* RhAuO₂ in P6₃/mmc: DFT (LDA) mean atomic volume 12.2 Å³/atom